Simulation summary

- Hf2CoCu3Al2 [P3m1]: DFT (PBEsol) volume of the unit cell 116.5 Å³, number of formula units Z 1